Calculated properties

crystal  symmetry  system  functional  result  expt.
NiB  Fm-3m  -  DFT-PBE  ρ 6.51 g/cm3; atomisation energy per atom 5.21 eV per atom; DOS at EF 0.35 per eV per atom  NiB (CrB type, Cmcm): density 7.13 g/cm³
Rb2PtBr4  P4/mmm  -  rev-vdW-DF2  ΔEf -1.1 eV per atom  -
CeThO₄  P4/mmm  -  r²SCAN+D4  ρ 8.65 g/cm3  -
ZrPtBe  P6₃/mmc  treated as non-magnetic  DFT-r2SCAN  ΔEf -0.8 eV per atom  -
La₃Au₃Sb₄  I4̄3d  -  DFT-r2SCAN  ρ 9.32 g/cm3; energy relative to competing phases -69 meV atom⁻¹; atomisation energy per atom 4.31 eV per atom  -
CaZn₂Sb₂  P3̄m1  under biaxial strain of -1.5% in the (0001) plane  DFT-PBEsol  electronic density of states near the Fermi level (within about 0.2 eV) 0.033 states/eV per atom; strain-induced change in total energy 3.790 meV atom⁻¹; mean in-plane stress (negative in compression) -1.704 GPa  -
Ba₂CeZrO₆  C2/m  temperature: 300  Boltzmann equation in PET-OMat, on a structure that the potential relaxed and DFT didn't  coherence fraction κC/κL at 300 K (MLIP, BTE) 28 %; fraction of the scattering of heat-carrying phonons arising from four-phonon (4ph) processes at 300 K in a Boltzmann transport calculation with a machine learning interatomic potential (MLIP) 18 %; phonon mean free path at which the normalized cumulative κL reaches 0.5 (BTE with an MLFF, T = 300 K) 2.6 nm  -
HfIr3  Pm-3m  +2.4% biaxial strain in the (001) plane  DFT-PBEsol  electronic density of states near the Fermi level (within about 0.2 eV) 0.687 states/eV per atom; mean Fermi velocity ⟨vF⟩ 5.096 10⁵ m/s; Drude plasma energy ħω_p averaged over directions 6.090 eV; Drude ħω_p (ab-plane component) 5.989 eV; bare c-axis plasma frequency ωp,c 6.286 eV; ρ0λ averaged over transport directions 7.928 10⁻¹⁶ Ω m²  -
BaLa₂S₄  Pnma  -  DFT-HSE06  computed Eg^dir 2.76 eV; ρ 4.60 g/cm3; energy relative to competing phases -17 meV atom⁻¹  BaLa2S4 (Th3P4 type, I-43d): density 5.09 g/cm³ (X-ray density)
NaInSe₂  C2/m  -  DFT-PBEsol  bulk modulus K 42 GPa  -
Sc₄Sb₂O  I4/mmm  -  DFT-r2SCAN  ΔEf -1.6 eV per atom  -
ReO3  P6/mmm  -  DFT-PBE  ρ 6.59 g/cm3; energy relative to competing phases 70 meV atom⁻¹; atomisation energy per atom 5.90 eV per atom; DOS at EF 0.57 per eV per atom  ReO3 (Pm-3m): density 7.4 g/cm³